r²SCAN run on trigonal SrGaTeO6 (P-31c) finished: modulus of the gallium nuclear quadrupole coupling e²Qq/h = 6.69 MHz, highest Ga NQR frequency = 3.35 MHz, Vzz(Te) = 2.05 ×10²¹ V/m², ηQ(Te) = 0.00, Vzz(O) = 7.81 ×10²¹ V/m², ηQ(O) = 0.92
r²SCAN run on tetragonal SrTiPt2Zn (I-4m2) finished: reflectance (λ = 450 nm) = 52 %, reflectance (λ = 550 nm) = 42 %, reflectance (λ = 633 nm) = 49 %, reflectance (λ = 650 nm) = 50 %
r²SCAN run on Sr-åkermanite (strontium magnesium disilicate), T/K = 600 finished: 50% thermal conductivity accumulation frequency = 58 1/cm, 90% thermal conductivity accumulation frequency = 490 1/cm
r²SCAN run on SrRh6SiAs3 (P-6m2), (0001) surface, ending in SrRh3Si over Rh3As3 finished: WF = 3.33 eV
r2SCAN+rVV10 run on trigonal Pb2Bi2Te5 (P-3m1) finished: shear modulus = 14.6 GPa, E-modulus = 37.6 GPa, ν = 0.29, calculated density = 7.70 g/cm^3, inverse volume compressibility = 27.5 GPa, universal anisotropy index A^U = 2.6 [experimental value: Pb2Bi2Te5 (Pb2Bi2Se5 type, P-3m1): density = 8.1 g/cm³ (film, from lattice parameters, electron diffraction)]
r²SCAN run on cubic Ba2SmReO6(111) surface (Fm-3m), outermost layer a half layer of Sm, subsurface Ba finished: isotropic part of the surface stress tensor (positive for tension) = 1.3 N/m
HSE run on BaBe2N2 (I4/mcm) finished: cell volume per atom = 13.3 Å^3/atom
r²SCAN run on Rh2InSn2 (Pmmn) finished: elastic stiffness constant C44 = 44.0 GPa, elastic stiffness constant C55 = 50.4 GPa, elastic stiffness constant C66 = 34.1 GPa